At the DFT-r2SCAN level, Mg3MnIr2 (space group Fd-3m) shows a unit-cell volume of 1626 Å³, a number of atoms in the cell of 96 and a volume per atom of 16.94 Å³. At the DFT-r2SCAN level, LaNb3Ga2B4 (space group P2/c) shows a unit-cell volume (Z = 8) of 1184 Å³. At the DFT-r2SCAN level, Zn7Se6Te (space group Imm2) shows a unit-cell volume of 658.4 Å³ and a number of atoms in the cell of 28. According to DFT-r2SCAN, In5BSb6 (space group C222) has a unit-cell volume (Z = 2) of 762.8 Å³ and a volume per atom of 31.78 Å³.